DFT results

## skutterudite Ru4CeSb12
rVV10 results
net magnetic moment: 0.00 μB per formula unit

## CuNa2P (No. 63)
r²SCAN+rVV10 results
net magnetic moment: 0.00 μB per formula unit

## TcSc (No. 221)
r²SCAN results
remark: the magnetic order is undecided
net magnetic moment: 0.00 μB per formula unit

## Zn5ZrSc2 (No. 139)
r²SCAN results
net magnetic moment: 0.52 μB per formula unit

## AuI (No. 138)
r²SCANh results
net magnetic moment: 0.00 μB per formula unit

## Zr3TaFe8 (R3m)
r²SCAN results
net magnetic moment: 14.62 μB per formula unit

## VCrTlO7 (No. 1)
r²SCAN+U results
net magnetic moment: 0.00 μB per formula unit

## stannite-type SnCoCu2S4
PBE results
remark: in its own antiferromagnetic order
net magnetic moment: 0.00 μB per formula unit